Calculated properties

Within r2SCAN with spin–orbit coupling, Ag$_2$GeHgS$_2$Se$_2$ (space group Fmm2) (remark: The undoped crystal's own electrons and holes change the coefficient by 10 μV/K or more up to 10¹⁸ per cm³ at 300 K, up to 10¹⁹ at 600 K and up to 10²⁰ at 900 K, and the second set's often at heavier doping and lower temperature too. Those values, of which some even have their sign reversed, hang on the gap, and on giving electrons and holes the same relaxation time. r2SCAN usually makes a gap too narrow. HSE06 gives these bands a gap of 0.82 eV) is found to have a 300 K intrinsic carrier concentration of 5.8e+16 per cm³, a 600 K intrinsic carrier concentration of 1.9e+18 per cm³ and a 900 K intrinsic carrier concentration of 8e+18 per cm³. PrRhGe3 (space group I4mm) was studied in DFT-HSE06, where its 300 K intrinsic carrier concentration equals 3.4e+21 per cm³, its 600 K intrinsic carrier concentration equals 3.4e+21 per cm³ and its 900 K intrinsic carrier concentration equals 3.4e+21 per cm³. BaSrMgAs2 (space group Cmc21) was studied in r2SCAN with spin–orbit coupling, where its 600 K intrinsic carrier concentration equals 2.9e+14 per cm³ and its 900 K intrinsic carrier concentration equals 3.3e+16 per cm³. Within r2SCAN with spin–orbit coupling, Ge$_2$S$_3$ (space group Pnma) (remark: The undoped crystal's own electrons and holes change the coefficient by 10 μV/K or more up to 10¹⁹ per cm³ at 600 K and up to 10¹⁹ at 900 K, and the second set's often at heavier doping and lower temperature too. Those values, of which some even have their sign reversed, hang on the gap, and on giving electrons and holes the same relaxation time. r2SCAN usually makes a gap too narrow. HSE06 gives these bands a gap of 0.99 eV) is found to have a 300 K intrinsic carrier concentration of 1.3e+15 per cm³, a 600 K intrinsic carrier concentration of 7.9e+17 per cm³ and a 900 K intrinsic carrier concentration of 8.8e+18 per cm³. Bi2MgO6 (space group P42/mnm) was studied in r2SCAN with spin–orbit coupling (remark: The undoped crystal's own electrons and holes change the coefficient by 10 μV/K or more up to 10¹⁹ per cm³ at 300 K, up to 10²⁰ at 600 K and up to 10²⁰ at 900 K, and the second set's often at heavier doping and lower temperature too. Those values, of which some even have their sign reversed, hang on the gap, and on giving electrons and holes the same relaxation time. r2SCAN usually makes a gap too narrow. HSE06 gives these bands a gap of 1.09 eV), where its 300 K intrinsic carrier concentration equals 6.1e+17 per cm³, its 600 K intrinsic carrier concentration equals 6.7e+18 per cm³ and its 900 K intrinsic carrier concentration equals 2e+19 per cm³. defect chalcopyrite Ga$_2$HgSe$_4$ (space group I$\bar{4}$) was studied in HSE06 with spin–orbit coupling, where its 900 K intrinsic carrier concentration equals 4e+14 per cm³. La4N2Te2S (space group C2/m) was studied in HSE06 with spin–orbit coupling, where its 600 K intrinsic carrier concentration equals 2e+15 per cm³ and its 900 K intrinsic carrier concentration equals 1.4e+17 per cm³. La$_4$N$_2$S$_3$ (space group C2/m) was studied in r2SCAN with spin–orbit coupling, where its 900 K intrinsic carrier concentration equals 1.1e+16 per cm³. Within r2SCAN with spin–orbit coupling, half-Heusler RhSnTa (remark: The undoped crystal's own electrons and holes change the coefficient by 10 μV/K or more up to 10¹⁸ per cm³ at 900 K, and the second set's often at heavier doping and lower temperature too. Those values hang on the gap, and on giving electrons and holes the same relaxation time. HSE06 gives these bands a gap of 1.45 eV) is found to have a 600 K intrinsic carrier concentration of 2.6e+15 per cm³ and a 900 K intrinsic carrier concentration of 2.5e+17 per cm³. Within r2SCAN with spin–orbit coupling, Cu$_3$STe$_3$V (space group R3m) (remark: The undoped crystal's own electrons and holes change the coefficient by 10 μV/K or more up to 10¹⁸ per cm³ at 600 K and up to 10¹⁹ at 900 K, and the second set's often at heavier doping and lower temperature too. Those values hang on the gap, and on giving electrons and holes the same relaxation time. r2SCAN usually makes a gap too narrow. HSE06 gives these bands a gap of 0.99 eV) is found to have a 300 K intrinsic carrier concentration of 9.4e+14 per cm³, a 600 K intrinsic carrier concentration of 7e+17 per cm³ and a 900 K intrinsic carrier concentration of 9e+18 per cm³. Within DFT-HSE06, antiperovskite CInNd$_3$ is found to have a 300 K intrinsic carrier concentration of 8.5e+19 per cm³, a 600 K intrinsic carrier concentration of 2.4e+20 per cm³ and a 900 K intrinsic carrier concentration of 4.2e+20 per cm³. BeHg$_3$Te$_4$ (space group I$\bar{4}$2m) was studied in HSE06 with spin–orbit coupling, where its 300 K intrinsic carrier concentration equals 1.2e+13 per cm³, its 600 K intrinsic carrier concentration equals 1.6e+16 per cm³ and its 900 K intrinsic carrier concentration equals 2.4e+17 per cm³. L12 Al$_3$Y (space group Pm$\bar{3}$m) was studied in HSE06 with spin–orbit coupling, where its 300 K intrinsic carrier concentration equals 5.5e+21 per cm³, its 600 K intrinsic carrier concentration equals 5.5e+21 per cm³ and its 900 K intrinsic carrier concentration equals 5.5e+21 per cm³. Within HSE06 with spin–orbit coupling, 2H-MoSe2 (space group P63/mmc) is found to have a 900 K intrinsic carrier concentration of 2.6e+16 per cm³. BaSi$_2$Sr$_3$ (space group Pmc2$_1$) was studied in r2SCAN with spin–orbit coupling (remark: The undoped crystal's own electrons and holes change the coefficient by 10 μV/K or more up to 10¹⁹ per cm³ at 600 K and up to 10²⁰ at 900 K, and the second set's often at heavier doping and lower temperature too. Those values, of which some even have their sign reversed, hang on the gap, and on giving electrons and holes the same relaxation time. r2SCAN usually makes a gap too narrow. HSE06 gives these bands a gap of 0.56 eV), where its 300 K intrinsic carrier concentration equals 8.4e+15 per cm³, its 600 K intrinsic carrier concentration equals 8.5e+17 per cm³ and its 900 K intrinsic carrier concentration equals 6.8e+18 per cm³.